Computed values

- Mn-Pd compound MnPd₂ (Pnma): r2SCAN total magnetic moment per formula unit 0.00 μB
- K4Ca4Mn8Sn3Sb5 (P4mm): r2SCAN total magnetic moment per formula unit 0.00 μB
- MnCo2H3 (Pmmm): r2SCAN total magnetic moment per formula unit 5.99 μB
- titanium bismuth iron oxide TiBiFe₂O₆ (R3): r2SCAN total magnetic moment per formula unit 0.02 μB
- lanthanum aluminum ruthenium selenide La₂AlRuSe₆ (P4/mmm): LDA (remark: another spin order may be lower) total magnetic moment per formula unit 1.35 μB
- Co-Ag compound CoAg (Pm3̄m): WC (remark: another spin order may be lower) total magnetic moment per formula unit 1.69 μB
- As₂CuF₂GaLa₄ (P6̄m2): r2SCAN total magnetic moment per formula unit 0.00 μB
- zirconium vanadium carbide Zr₄VC₄ (I4/m): WC total magnetic moment per formula unit 0.50 μB
- bismuth magnesium fluoride BiMgF₇ (Imma): r2SCAN total magnetic moment per formula unit 0.00 μB
- MnO₆SeSr₂ (I4/m): r²SCAN+rVV10 (remark: not the ground state) total magnetic moment per formula unit 3.00 μB
- At₆CeCs₂Li (Fm3̄m): r²SCAN+rVV10 total magnetic moment per formula unit 1.0 μB
- barium vanadium oxide Ba₃V₄O₉ (C2): PBE+U (remark: another spin order may be lower) total magnetic moment per formula unit 8.0 μB